Simulation summary

Within r2SCAN meta-GGA, Ga<sub>3</sub>ScN<sub>4</sub> [Cm, no. 8] is found to have a Frohlich coupling (hole) of 1.3 and a Frohlich coupling (electron) of 0.47.
Within r2SCAN meta-GGA, Ca<sub>4</sub>AsPO [I4mm, no. 107] is found to have a bulk modulus of 63 GPa.
Within r2SCAN+rVV10 shifted to the HSE06 gap, Na<sub>2</sub>CsAs [Pmmn, no. 59] is found to have a refractive index at long wavelengths of 2.60, an electronic permittivity of 6.74, a refractive index at 589 nm of 3.03, a birefringence at long wavelengths of 0.187, a birefringence at 589 nm of 0.466 and an onset of direct absorption at 1 per μm of 1.03 eV.
Within Tersoff (force field), Si7C [P-4m2] (-2.4% biaxial strain in the (110) plane) is found to have an energy relative to the unstrained cell of 11.38 meV/atom and a mean in-plane stress, positive in tension of -4.480 GPa.